Calculated properties

## amorphous Zn2SnO4
r2SCAN+rVV10 results
remark: a learned potential made the glass
S_vib(300 K): 2.66 k_B per atom
E_ZPE: 61.8 meV/atom

## non-crystalline 75SiO2·13.8B2O3·11.2Al2O3
r2SCAN+rVV10 results
remark: a learned potential made the glass; the cells have voids
S_vib(300 K): 1.70 k_B per atom
E_ZPE: 107 meV/atom